| Compound | Space group | System | Functional | Remark | net magnetization [μB/atom] |
|---|---|---|---|---|---|
| (AsF3)(BF3) | P21/c | - | r²SCAN+rVV10 | - | 0.0 |
| Cs4LiPu3O12 | Fmm2 | - | r²SCAN | - | 0.0 |
| CoAu2CuSn2 | Immm | +0.75% uniaxial strain along [100] | TASK | not the ground state; doubtful: the run may have ended in a false, metastable or unconverged electronic or spin state | 0.2 |
| ZrTa2S7 | P21/m | - | r²SCAN+rVV10 | - | 0.0 |
| Ti6Co5Cu | Immm | - | r²SCAN | - | 0.3 |
| AgCrF6 | P-1 | - | r²SCAN | - | 0.1 |
| Bi12NiO20 | I23 | - | r²SCAN | - | 0.1 |
| MoVSe4 | P-6m2 | keeping the MoVS4 lattice | rVV10 | - | 0.1 |